Computed values

formula & space group & measured & functional & result \\
\hline
rhombohedral La$_{2}$Zn$_{15}$Ga$_{2}$ & R$\bar{3}$m & - & DFT-r2SCAN & energy above the convex hull 41 meV atom⁻¹; cohesive energy 2.17 eV/atom; density of states at the Fermi energy 0.21 per eV per atom; band-structure Sommerfeld coefficient γ$_{band}$ 9.5 mJ/(mol K²); D$_{calc}$ 7.43 g/cm^3 \\
cubic Ba$_{12}$Cu$_{6}$Al & Im$\bar{3}$ & - & DFT-r2SCAN & energy above the convex hull 70 meV atom⁻¹; cohesive energy 2.70 eV/atom; density of states at the Fermi energy 0.85 per eV per atom; band-structure Sommerfeld coefficient γ$_{band}$ 38.2 mJ/(mol K²); D$_{calc}$ 4.55 g/cm^3 \\
monoclinic La$_{5}$B$_{2}$O$_{2}$N$_{4}$ & C2/m & - & DFT-r2SCAN & energy above the convex hull 0.0 meV atom⁻¹; cohesive energy 6.39 eV/atom; density of states at the Fermi energy 0.22 per eV per atom; band-structure Sommerfeld coefficient γ$_{band}$ 6.9 mJ/(mol K²); D$_{calc}$ 6.75 g/cm^3 \\
monoclinic TlSn$_{5}$Br$_{12}$ & C2/m & - & r2SCAN+rVV10 & energy above the convex hull 92 meV atom⁻¹; cohesive energy 2.84 eV/atom; density of states at the Fermi energy 0.30 per eV per atom; band-structure Sommerfeld coefficient γ$_{band}$ 12.8 mJ/(mol K²); D$_{calc}$ 4.76 g/cm^3; energy of formation including the spin-orbit interaction -0.737 eV/atom \\
orthorhombic Rh$_{3}$Al$_{16}$ & Ccce & - & DFT-r2SCAN & energy above the convex hull 3 meV atom⁻¹; cohesive energy 4.33 eV/atom; density of states at the Fermi energy 0.20 per eV per atom; band-structure Sommerfeld coefficient γ$_{band}$ 9.1 mJ/(mol K²); D$_{calc}$ 3.94 g/cm^3 \\
cubic BaRhAs & P2$_{1}$3 & - & r2SCAN+rVV10 & energy above the convex hull 0.0 meV atom⁻¹; cohesive energy 4.73 eV/atom; density of states at the Fermi energy 0.26 per eV per atom; band-structure Sommerfeld coefficient γ$_{band}$ 1.86 mJ/(mol K²); D$_{calc}$ 7.09 g/cm^3 \\
rhombohedral SrCa$_{2}$Pd$_{8}$Pt & R$\bar{3}$m & - & DFT-r2SCAN & energy above the convex hull 0.0 meV atom⁻¹; cohesive energy 4.32 eV/atom; density of states at the Fermi energy 0.67 per eV per atom; band-structure Sommerfeld coefficient γ$_{band}$ 18.8 mJ/(mol K²); D$_{calc}$ 9.05 g/cm^3; energy of formation including the spin-orbit interaction -0.611 eV/atom \\
TiP2 & P4/nmm & TiP2 (phase not stated): density 4.272 g/cm³ (X-ray) & DFT-r2SCAN & energy above the convex hull 46 meV atom⁻¹; cohesive energy 4.66 eV/atom; density of states at the Fermi energy 0.40 per eV per atom; band-structure Sommerfeld coefficient γ$_{band}$ 2.85 mJ/(mol K²); D$_{calc}$ 4.26 g/cm^3 \\
Sr2NiCu3Sn4 & P-4m2 & - & DFT-r2SCAN & energy above the convex hull 37 meV atom⁻¹; cohesive energy 3.65 eV/atom; density of states at the Fermi energy 0.45 per eV per atom; band-structure Sommerfeld coefficient γ$_{band}$ 10.5 mJ/(mol K²); D$_{calc}$ 6.84 g/cm^3; energy of formation including the spin-orbit interaction -0.357 eV/atom \\
hexagonal Sc$_{2}$AsP & P6$_{3}$/mmc & - & DFT-r2SCAN & energy above the convex hull 37 meV atom⁻¹; cohesive energy 5.18 eV/atom; density of states at the Fermi energy 0.12 per eV per atom; band-structure Sommerfeld coefficient γ$_{band}$ 1.16 mJ/(mol K²); D$_{calc}$ 4.08 g/cm^3 \\
Mg3PdAg & Cmcm & - & DFT-r2SCAN & energy above the convex hull 19 meV atom⁻¹; cohesive energy 2.80 eV/atom; density of states at the Fermi energy 0.31 per eV per atom; band-structure Sommerfeld coefficient γ$_{band}$ 3.70 mJ/(mol K²); D$_{calc}$ 5.34 g/cm^3 \\
tetragonal TaNbRu$_{2}$ & P4/mmm & - & DFT-r2SCAN & energy above the convex hull 43 meV atom⁻¹; cohesive energy 7.07 eV/atom; density of states at the Fermi energy 0.82 per eV per atom; band-structure Sommerfeld coefficient γ$_{band}$ 7.72 mJ/(mol K²); D$_{calc}$ 12.46 g/cm^3; energy of formation including the spin-orbit interaction -0.335 eV/atom \\
tetragonal FeNi$_{5}$Pt$_{2}$ & I4/mmm & - & DFT-r2SCAN & energy above the convex hull 65 meV atom⁻¹; cohesive energy 5.01 eV/atom; density of states at the Fermi energy 0.80 per eV per atom; band-structure Sommerfeld coefficient γ$_{band}$ 15.12 mJ/(mol K²); D$_{calc}$ 12.73 g/cm^3; energy of formation including the spin-orbit interaction -0.097 eV/atom \\
tetragonal YbRu$_{4}$B$_{4}$ & I4$_{1}$/acd & - & DFT-r2SCAN & energy above the convex hull 11 meV atom⁻¹; cohesive energy 6.24 eV/atom; density of states at the Fermi energy 0.86 per eV per atom; band-structure Sommerfeld coefficient γ$_{band}$ 18.27 mJ/(mol K²); D$_{calc}$ 9.98 g/cm^3; energy of formation including the spin-orbit interaction -0.469 eV/atom \\
tetragonal Mg$_{2}$CuIn$_{8}$ & P4/mmm & - & DFT-r2SCAN & energy above the convex hull 44 meV atom⁻¹; cohesive energy 2.45 eV/atom; density of states at the Fermi energy 0.39 per eV per atom; band-structure Sommerfeld coefficient γ$_{band}$ 10.2 mJ/(mol K²); D$_{calc}$ 6.65 g/cm^3 \\
monoclinic Ta$_{5}$Nb$_{4}$Al & C2/m & - & DFT-r2SCAN & energy above the convex hull 56 meV atom⁻¹; cohesive energy 6.97 eV/atom; density of states at the Fermi energy 0.97 per eV per atom; band-structure Sommerfeld coefficient γ$_{band}$ 22.8 mJ/(mol K²); D$_{calc}$ 12.18 g/cm^3; energy of formation including the spin-orbit interaction -0.060 eV/atom \\
monoclinic Y$_{4}$CuO$_{7}$ & C2/m & - & r2SCAN+U & energy above the convex hull 80 meV atom⁻¹; density of states at the Fermi energy 0.06 per eV per atom; band-structure Sommerfeld coefficient γ$_{band}$ 1.7 mJ/(mol K²); D$_{calc}$ 5.71 g/cm^3 \\
orthorhombic Y$_{3}$PdZn$_{3}$ & Imm2 & - & DFT-r2SCAN & energy above the convex hull 52 meV atom⁻¹; cohesive energy 3.50 eV/atom; density of states at the Fermi energy 0.77 per eV per atom; band-structure Sommerfeld coefficient γ$_{band}$ 12.74 mJ/(mol K²); D$_{calc}$ 6.12 g/cm^3 \\
tetragonal LaGaSi & I4$_{1}$md & - & DFT-r2SCAN & energy above the convex hull 0.0 meV atom⁻¹; cohesive energy 4.62 eV/atom; density of states at the Fermi energy 0.26 per eV per atom; band-structure Sommerfeld coefficient γ$_{band}$ 1.86 mJ/(mol K²); D$_{calc}$ 5.84 g/cm^3 \\
orthorhombic Y-247 (Ba4Y2Cu7O15) & Cmmm & - & DFT-r2SCAN & energy above the convex hull 4 meV atom⁻¹; cohesive energy 5.05 eV/atom; density of states at the Fermi energy 0.18 per eV per atom; band-structure Sommerfeld coefficient γ$_{band}$ 12.0 mJ/(mol K²); D$_{calc}$ 6.28 g/cm^3 \\
tetragonal HfRhPdZn & I$\bar{4}$m2 & - & DFT-r2SCAN & energy above the convex hull 12 meV atom⁻¹; cohesive energy 5.13 eV/atom; density of states at the Fermi energy 0.29 per eV per atom; band-structure Sommerfeld coefficient γ$_{band}$ 2.72 mJ/(mol K²); D$_{calc}$ 12.17 g/cm^3; energy of formation including the spin-orbit interaction -0.789 eV/atom \\
cubic CaYPt$_{4}$ & F$\bar{4}$3m & - & DFT-r2SCAN & energy above the convex hull 22 meV atom⁻¹; cohesive energy 5.92 eV/atom; density of states at the Fermi energy 0.71 per eV per atom; band-structure Sommerfeld coefficient γ$_{band}$ 10.02 mJ/(mol K²); D$_{calc}$ 13.51 g/cm^3; energy of formation including the spin-orbit interaction -1.081 eV/atom \\
rhombohedral La$_{3}$Pd$_{8}$Cu & R3m & - & DFT-r2SCAN & energy above the convex hull 81 meV atom⁻¹; cohesive energy 4.74 eV/atom; density of states at the Fermi energy 0.33 per eV per atom; band-structure Sommerfeld coefficient γ$_{band}$ 9.2 mJ/(mol K²); D$_{calc}$ 9.61 g/cm^3 \\
rhombohedral Ti$_{2}$WRh$_{9}$ & R3m & - & DFT-r2SCAN & energy above the convex hull 7 meV atom⁻¹; cohesive energy 6.07 eV/atom; density of states at the Fermi energy 0.63 per eV per atom; band-structure Sommerfeld coefficient γ$_{band}$ 17.9 mJ/(mol K²); D$_{calc}$ 11.93 g/cm^3; energy of formation including the spin-orbit interaction -0.543 eV/atom \\